Computed values

When a neutral Pd self-interstitial (Pdᵢ) in RhPd₃Ge₄ (rhodium palladium germanide) [No. 6] (32-atom host supercell, chemical potentials taken from the elemental phases) is calculated with r²SCAN+SOC (remark: doubtful: it includes the strain energy of another functional's geometry), the formation energy is 0.98 eV.